{"formula": "Cd2SeTe", "sg": "No. 160", "xc": "PET-MAD-S 1.6+D3(BJ) (machine-learned potential)", "volume of the unit cell (hexagonal axes) [Å³]": 377.2, "number of formula units Z": 3, "volume per atom [Å³]": 31.43}
{"formula": "Zr11Ge5O32", "sg": "No. 81", "xc": "r2SCAN", "volume of the unit cell (Z = 1) [Å³]": 522.7, "volume per atom [Å³]": 10.89}
{"formula": "Mg6Pd", "sg": "I4/mmm", "xc": "PBE", "volume of the unit cell [Å³]": 293.7, "number of atoms in the cell": 14}
{"formula": "SnCu2S3", "sg": "No. 44", "xc": "r2SCAN", "volume of the unit cell (12 atoms) [Å³]": 239.8, "volume per atom [Å³]": 19.98}
{"formula": "AlCuNi4", "sg": "No. 2", "xc": "r2SCAN", "volume of the unit cell (Z = 2) [Å³]": 132.1}
{"formula": "CoMnLa2Si2", "sg": "No. 115", "xc": "SevenNet-0 (machine-learned potential)", "volume of the unit cell (6 atoms) [Å³]": 122.8}
{"formula": "Fe", "sg": "No. 225", "xc": "PBEsol", "remark": "doubtful", "volume of the unit cell (4 atoms) [Å³]": 39.40}
{"formula": "AlGa2NSb2", "sg": "No. 44", "xc": "r2SCAN", "volume of the unit cell [Å³]": 254.7, "number of formula units Z": 2}